First-principles data

With r2SCAN, we obtain for the (010) surface of AlHfTaN4 [P21/c] a surface energy of 1.97 J/m2. With HSE06, we obtain for a random alloy of AgIn0.35Ga0.65Te2 [I-42d] a calculated band gap with spin-orbit coupling of 0.95 eV and a calculated gap bowing of 0.10 eV. Calculations on orthorhombic BiF3 (101)/orthorhombic YF3 (101) with r2SCAN+rVV10 with HSE06 band edges yield a valence offset (film less substrate) of 1.22 eV and a conduction offset (film less substrate) of -3.33 eV. Calculations on interstitial arsenic (As_i) in monoclinic As2Se3 with HSE06 (remark: further charges may be stable) yield a transition level above valence band (+3/+2) of 0.37 eV, a transition level below conduction band (+3/+2) of 1.70 eV, a transition level above valence band (+2/+1) of 0.47 eV and a transition level below conduction band (+2/+1) of 1.60 eV. Calculations on a cubic Cu (100)/orthorhombic ScAlN2 (010) [wurtzite (10-10)] Schottky contact with r2SCAN+rVV10 with HSE06 band edges (remark: this method failed a lab check: a barrier's change between two metals on one substrate) yield an electron barrier of 2.23 eV and a hole barrier of 1.98 eV. With r2SCAN with HSE06 band edges, we obtain for a vacant aluminum site (Va_Al) in rhombohedral perovskite AlLaO3 (in the growth that favours it most) (remark: further charges may be stable) a formation energy with Fermi level at valence band top (charge -3) of 9.01 eV. Calculations on LuAu4 [I4/mmm] with HSE06 yield a lowest optical phonon at the zone centre (negative if imaginary) of -37.77 cm⁻¹. With r2SCAN, we obtain for Mg2O8Se3 [C2/c, monoclinic] a field gradient Vzz (Mg) of -0.39 ×10²¹ V/m², a field gradient's asymmetry (Mg) of 0.92, a quadrupole coupling size (Mg) of 1.88 MHz and a highest NQR line (Mg) of 0.503 MHz. With r2SCAN, we obtain for GaGd4Hg2Pt [Pmmm, orthorhombic] (-1.5% uniaxial strain along [010]) a net moment of 3.68 μB/atom. With HSE06, we obtain for Cr on Mg's site in amorphous CaMgSi2O6 (remark: this method missed its lab check; a learned potential made the glass; HSE06 spreads holes too much in silica; only 3 of 6 sites gave a value) a standard deviation over sites of the vertical level above valence band (charge +3 to +2) of 0.53 eV. With r2SCAN+rVV10, we obtain for BiPdSb [P4/nmm, tetragonal] a wavelength (dip in reflectance) of 620 nm and a reflectance (dip in reflectance) of 63 %. Calculations on ORb2Sb2Sc2 [I4/mmm, tetragonal] with r2SCAN+rVV10 yield a volume of 27.2 Å³/atom. Calculations on CuAu-ordered InGaP2 [P-4m2] with HSE06 with spin–orbit coupling yield a undoped conductivity over relaxation time (900 K) of 9.4e-05 ×10¹⁸ per Ω m s. Calculations on K2O3Pb2 [I213, cubic] with r2SCAN shifted to the HSE06 gap with spin–orbit coupling yield a direct absorption at 589 nm of 1.8 per μm and an efficiency of an ideal solar cell 0.5 μm thick by direct absorption of 22.8 %. With r2SCAN, we obtain for amorphous Ge38Si25Te29Se8 (remark: a learned potential made the glass) a static dielectric constant of 15.939. With r2SCAN+rVV10, we obtain for a-Ge28Se46Te26 (remark: a learned potential made the glass) a density of 4.675 g/cm³, a Young's modulus of 16.891 GPa, a mean coordination of 2.590, a mean bond length of 2.482 Å and a formation energy of -0.108 eV/atom. Calculations on MgO6TeZn2 [C2/c, monoclinic] (at 600 K) with r2SCAN yield a lattice thermal conductivity within one 100 nm grain (a) of 1.9 W/(m K), a lattice thermal conductivity within one 100 nm grain (b) of 1.9 W/(m K) and a lattice thermal conductivity within one 100 nm grain (c) of 1.5 W/(m K). With r2SCAN+U, we obtain for O7PuSi2Yb [C2, monoclinic] an energy above hull of 0.0 meV/atom and a density of 6.63 g/cm³. With HSE06, we obtain for Co2MnO8P2 [P21/c, monoclinic] a calculated band gap of 4.51 eV. Calculations on a rhombohedral Ba2PCl (10-14)/hexagonal BaAgSb (10-10) stack with r2SCAN+rVV10 yield a work of separation of 0.813 J/m², a shortest distance across of 2.43 Å and an interface dipole of -0.841 eV. Calculations on Ba2SrCu3O6 [C2/m] (+2.4% biaxial strain in the (100) plane) with PBEsol yield a lowest optical phonon at the zone centre (negative if imaginary) of 100.4 cm⁻¹. Calculations on Na2SrMgBi2 [Pmc21] with r2SCAN+rVV10 yield a rms displacement at 298 K (Na, a) of 0.185 Å, a rms displacement at 298 K (Na, b) of 0.160 Å, a rms displacement at 298 K (Na, c) of 0.174 Å, a rms displacement at 298 K (Sr, a) of 0.116 Å, a rms displacement at 298 K (Sr, b) of 0.130 Å and a rms displacement at 298 K (Sr, c) of 0.107 Å. Calculations on BaCrF6 [R-3m] with r2SCAN yield a largest spin moment on one atom of 1.782 μB. With MGGAC, we obtain for the IrMgP (100) surface [Pnma, orthorhombic] (12.7 Å film) a work function of 4.58 eV.